| formula | symmetry | system | functional | remark | result |
|---|---|---|---|---|---|
| YCo3O6 | C2/m | - | r2SCAN+U | - | highest phonon frequency 713 cm-1; highest longitudinal phonon frequency at gamma 713 cm-1; mean phonon frequency 436 cm-1; Debye temperature of the mean phonon frequency 836 K; widest phonon gap 29 cm-1; zero point energy 81.1 meV/atom |
| epsilon-AuSn2 | - | - | r2SCAN | - | permittivity at 633 nm (ε1) -13; permittivity at 633 nm (ε2) 37 |
| Sc2OBr2 | C2/m | - | HSE06 | - | calculated band gap 0.64 eV |
| γ-lithium iron(III) oxide | I4_1/amd | - | r2SCAN+U | - | distance to the next valence band of its spin 0.00 eV |
| VNb | Pmm2 | - | PBEsol | - | density 7.805 g/cm³; mean distance to the nearest neighbour 2.659 Å; lattice constant a 4.351 Å; lattice constant b 4.477 Å; lattice constant c 6.285 Å; mean distance from the V site to its 8 nearest neighbours 2.697 Å |
| C5H10CdN4O4S2 | P2_12_12_1 | at 4 GPa | r2SCAN+D3(BJ) | doubtful | hole mass (harmonic mean over directions) 3.611 m_e |
| CuHg(SeO3)2 | P2_1/c | - | HSE06 | - | calculated least direct gap 3.86 eV; calculated band gap with spin-orbit coupling 3.85 eV |
| α-bismuth tantalate | - | Bi self-interstitial | r2SCAN with HSE06 band edges | further charges may be stable | unpaired electrons (charge +5) 0.00; unpaired electrons (charge +4) 1; unpaired electrons (charge +3) 0.00; unpaired electrons (charge +1) 0.00 |
| NaAcTe2 | R-3m | - | r2SCAN+rVV10 | - | formation energy -1.65 eV/atom |
| LaUPu2O8 | Pmmm | - | r2SCAN | - | magnetisation 0.64 T; spin polarisation at Fermi level 100 % |
| NaSmSiO4 | Pnma | - | r2SCAN | 4f levels left out | energy above hull 0.0 meV/atom; density 4.58 g/cm³ |
| hafnon (hafnium silicate) | - | hafnium–oxygen divacancy | HSE06 | - | metastable transition level above valence band (+1/0) 1.12 eV; metastable transition level below conduction band (+1/0) 6.12 eV; metastable transition level above valence band (0/-1) 1.87 eV; metastable transition level below conduction band (0/-1) 5.37 eV; metastable transition level above valence band (-1/-2) 1.57 eV; metastable transition level below conduction band (-1/-2) 5.68 eV |
| Ba2Pd3ZnGe4 | P-4m2 | - | r2SCAN | - | unscreened plasma energy of free electrons 4.47 eV; least unscreened plasma energy over polarisations 3.15 eV; lowest plasmon 12.19 eV; plasmonic quality −ε1/ε2 at 633 nm 0.51; sunlight absorbed by an opaque piece 39 %; daylight through a 10 nm film 38 % |
| Rb4CuSi2O7 | P-1 | - | r2SCAN | - | vibrational free energy (50 K) 63 meV/atom; vibrational free energy (100 K) 59 meV/atom; vibrational free energy (200 K) 43 meV/atom; vibrational free energy (298 K) 19 meV/atom; vibrational free energy (600 K) -90 meV/atom; vibrational free energy (1000 K) -290 meV/atom |
| Ni3P(110) on Ca4As2O(001) | - | - | r2SCAN+rVV10 | - | shortest distance across 2.50 Å; interface dipole 2.04 eV |
| bismuth antimonate (BiSbO4) | Cmcm | - | r2SCAN | - | mean electron effective mass 0.76 m_e |